Li2 Mn1 S4 Sn1 (space group Pc), 119Sn Mössbauer spectrum | DFT (r2SCAN) | Sn Mössbauer shift δ (w.r.t. CaSnO$_{3}$ or SnO$_{2}$): 1.31 mm/s | nuclear quadrupole splitting of Sn: -0.07 mm/s | electric field gradient V$_{zz}$ at Sn: 0.84 ×10²¹ V/m² | EFG asymmetry parameter η at the Sn site: 0.59
Ag14GaSn (space group Amm2), 119Sn Mössbauer spectrum | DFT (r2SCAN) | Sn Mössbauer shift δ (w.r.t. CaSnO$_{3}$ or SnO$_{2}$): 2.15 mm/s
Ba2MnSnTe5 (space group Cmc21), 119Sn Mössbauer spectrum | r2SCAN+rVV10 | Sn Mössbauer shift δ (w.r.t. CaSnO$_{3}$ or SnO$_{2}$): 1.99 mm/s | nuclear quadrupole splitting of Sn: -0.33 mm/s | electric field gradient V$_{zz}$ at Sn: 3.71 ×10²¹ V/m² | EFG asymmetry parameter η at the Sn site: 0.61
N1 Sn1 V3 (space group Cmcm), 119Sn Mössbauer spectrum | DFT (r2SCAN) | Sn Mössbauer shift δ (w.r.t. CaSnO$_{3}$ or SnO$_{2}$): 1.68 mm/s | nuclear quadrupole splitting of Sn: -1.59 mm/s | electric field gradient V$_{zz}$ at Sn: 19.0 ×10²¹ V/m² | EFG asymmetry parameter η at the Sn site: 0.22
Ca2GaSn (space group Amm2), 119Sn Mössbauer spectrum | DFT (r2SCAN) | Sn Mössbauer shift δ (w.r.t. CaSnO$_{3}$ or SnO$_{2}$): 1.86 mm/s | nuclear quadrupole splitting of Sn: 0.61 mm/s | electric field gradient V$_{zz}$ at Sn: -6.46 ×10²¹ V/m² | EFG asymmetry parameter η at the Sn site: 0.97
Br12 Ca5 Sn1 (space group C2/m), 119Sn Mössbauer spectrum | r2SCAN+rVV10 | Sn Mössbauer shift δ (w.r.t. CaSnO$_{3}$ or SnO$_{2}$): 4.25 mm/s | nuclear quadrupole splitting of Sn: -0.19 mm/s | electric field gradient V$_{zz}$ at Sn: 2.27 ×10²¹ V/m² | EFG asymmetry parameter η at the Sn site: 0.00
Co1 Ga3 Sn2 Y3 (space group P$\bar{6}$2m), 119Sn Mössbauer spectrum | DFT (r2SCAN) | Sn Mössbauer shift δ (w.r.t. CaSnO$_{3}$ or SnO$_{2}$): 1.87 mm/s | nuclear quadrupole splitting of Sn: 1.42 mm/s | electric field gradient V$_{zz}$ at Sn: -17.1 ×10²¹ V/m² | EFG asymmetry parameter η at the Sn site: 0.00
Se6 Sn1 Ta3 (space group P6$_{3}$/mcm), 119Sn Mössbauer spectrum | DFT (r2SCAN) | Sn Mössbauer shift δ (w.r.t. CaSnO$_{3}$ or SnO$_{2}$): 3.79 mm/s | nuclear quadrupole splitting of Sn: -0.08 mm/s | electric field gradient V$_{zz}$ at Sn: 0.93 ×10²¹ V/m² | EFG asymmetry parameter η at the Sn site: 0.00
O8 Sn1 V2 W1 (space group Cmmm), 119Sn Mössbauer spectrum | DFT (r2SCAN) | Sn Mössbauer shift δ (w.r.t. CaSnO$_{3}$ or SnO$_{2}$): 0.31 mm/s | nuclear quadrupole splitting of Sn: 1.51 mm/s | electric field gradient V$_{zz}$ at Sn: -17.8 ×10²¹ V/m² | EFG asymmetry parameter η at the Sn site: 0.36
K2NpSnSe4 (space group P2/m), 119Sn Mössbauer spectrum | r2SCAN+rVV10 | Sn Mössbauer shift δ (w.r.t. CaSnO$_{3}$ or SnO$_{2}$): 3.77 mm/s | nuclear quadrupole splitting of Sn: -0.16 mm/s | electric field gradient V$_{zz}$ at Sn: 1.94 ×10²¹ V/m² | EFG asymmetry parameter η at the Sn site: 0.03
Cu2 Mg2 Sn2 Sr1 (space group R$\bar{3}$m), 119Sn Mössbauer spectrum | DFT (r2SCAN) | Sn Mössbauer shift δ (w.r.t. CaSnO$_{3}$ or SnO$_{2}$): 1.76 mm/s | nuclear quadrupole splitting of Sn: -0.17 mm/s | electric field gradient V$_{zz}$ at Sn: 2.07 ×10²¹ V/m² | EFG asymmetry parameter η at the Sn site: 0.00